Task: estimate the r2SCAN meta-GGA result for Zr4AlSnN2 (P-6m2).
Answer: shear modulus 92.7 GPa, Young's modulus 231 GPa, Poisson ratio 0.25, density 6.65 g/cm³, hydrostatic bulk modulus 151 GPa and universal anisotropy index 0.10